Simulation summary

According to PBE+D3(BJ), TiSnS4 (space group P2/m) has a volume of the unit cell of 122.6 Å³ and a number of formula units Z of 1. According to r2SCAN meta-GGA, PaV2Ge2C (space group P4/mmm) has a unit cell volume of 89.46 Å³, a number of formula units Z of 1 and a volume per atom of 14.91 Å³. According to GGA-PBEsol, Al5P4Sb (space group R3m) has a cell volume V (hexagonal axes) of 660.3 Å³ and a number of formula units Z of 3. At the GGA-PBE level, beta-moly disilicide (space group P6₂22, no. 180) shows a unit-cell volume of 121.7 Å³ and a number of atoms in the cell of 9. At the GGA-PBE level, CoNiRuSi₆ (space group Imm2, no. 44) shows a unit cell volume of 247.5 Å³ and a number of formula units Z of 2. According to r2SCAN meta-GGA, AgIn₂LiSSe₃ (space group P1, no. 1) has a volume of the conventional unit cell (Z = 1) of 210.2 Å³. According to EAM (force field), Zr2Co (space group I4/mmm) has a volume of the conventional unit cell of 109.9 Å³ and a number of atoms in the cell of 6. According to HISS, Au₈BaCaSr₂ (space group C2/m, no. 12) has a cell volume V of 623.8 Å³ and a number of atoms in the cell of 24.